DFT results

IrNiAg3Ru2 (Cm) / DFT-HSE06 (remark: another spin order may be lower) / magnetic moment 4.21 μB/formula unit